{"compound": "Heusler InCu₂Ti", "method": "PET-OMAD-S (machine-learned potential)", "unit cell volume [Å³]": 234.1, "number of formula units Z": 4}
{"compound": "Al₂Ni₂Si", "space_group": "P2/m", "method": "DFT-r2SCAN", "cell volume [Å³]": 129.3, "number of formula units Z": 2}
{"compound": "Fe4Pt3Pd", "space_group": "Pmmm", "method": "DFT-PBEsol", "volume of the conventional unit cell (Z = 1) [Å³]": 106.9}
{"compound": "Al₃PtNbTi", "space_group": "Amm2", "method": "DFT-PBEsol", "unit cell volume [Å³]": 184.9, "number of atoms in the cell": 12}
{"compound": "3C-SiC", "space_group": "F-43m", "method": "SevenNet-0 (machine-learned potential)", "unit cell volume (Z = 4) [Å³]": 83.94}
{"compound": "GeO₂", "space_group": "C222₁", "method": "DFT-PBEsol", "volume of the conventional unit cell (24 atoms) [Å³]": 391.7}
{"compound": "CrScC₂", "space_group": "Pmmn", "method": "DFT-r2SCAN", "volume of the unit cell (Z = 4) [Å³]": 165.0}
{"compound": "B₂AsP", "space_group": "I4̄2d", "method": "DFT-HSE06", "conventional cell volume [Å³]": 200.3, "number of formula units Z": 4}